| Compound | Symmetry | Functional | Result |
|---|---|---|---|
| WNbCN | No. 156 | MACE-MPA-0 (machine-learned potential) | unit cell volume 42.82 Å³; number of atoms in the cell 4 |
| C24H18N4 | No. 2 | r²SCAN+rVV10 | unit cell volume 432.9 Å³; number of atoms in the cell 46 |
| Li2TlCl3 | P-4m2 | mBEEF | unit cell volume 140.4 Å³; number of formula units Z 1 |
| Sr2O5I | No. 5 | r²SCAN+D3(BJ)-ATM | unit cell volume (16 atoms) 290.5 Å³; volume per atom 18.15 Å³ |
| Ca6NAsBi2 | No. 225 | MACE-MPA-0 (machine-learned potential) | unit cell volume 1119 Å³; number of atoms in the cell 40 |
| PdPtGeSi | No. 11 | TPSS | unit cell volume (8 atoms) 125.2 Å³ |
| GaCd2CuTe4 | No. 82 | r2SCAN | unit cell volume (16 atoms) 495.8 Å³ |
| Zn4ON2 | No. 160 | r²SCAN+rVV10 | unit cell volume (hexagonal axes, Z = 3) 244.4 Å³ |